{"formula": "orthorhombic HgSe", "sg": "Pmmn", "xc": "r2SCAN+rVV10", "number of 5d electrons per mercury atom in filled states": 9.9, "Hg 5d-band center vs. E_F (occupied states) [eV]": -6.86, "number of 4p electrons per selenium atom in filled states": 4.9, "Se 4p-band center vs. E_F (occupied states) [eV]": -2.60}